compound	symmetry	method	result
Co4GaGe3	R3	r2SCAN	relative change in magnetic moment per unit volumetric strain, (dM/M)/(dV/V) 0.71; bulk modulus of elasticity 172 GPa
Ce2Mn3Cu9As7	P-6	r2SCAN	relative change in magnetic moment per unit volumetric strain, (dM/M)/(dV/V) 0.33
hexagonal Mn3Fe2Ge3	P63/mcm	r2SCAN	relative change in magnetic moment per unit volumetric strain, (dM/M)/(dV/V) 0.72; bulk modulus of elasticity 116 GPa
orthorhombic CrPd3Au4	Immm	r2SCAN	relative change in magnetic moment per unit volumetric strain, (dM/M)/(dV/V) 0.44; bulk modulus of elasticity 159 GPa
rhombohedral BaLa2Ni	R3m	r2SCAN	relative change in magnetic moment per unit volumetric strain, (dM/M)/(dV/V) -0.23; bulk modulus of elasticity 18.8 GPa
LiMgPdSn-type VCoRuSi	-	r2SCAN	relative change in magnetic moment per unit volumetric strain, (dM/M)/(dV/V) 0.32; bulk modulus of elasticity 247 GPa
tetragonal Ti2FeNiIr2Ga2	P-4m2	r2SCAN	relative change in magnetic moment per unit volumetric strain, (dM/M)/(dV/V) 3.49; bulk modulus of elasticity 200 GPa
Na3NiF6	P21/c	r2SCAN+U	relative change in magnetic moment per unit volumetric strain, (dM/M)/(dV/V) 0.01; bulk modulus of elasticity 54.2 GPa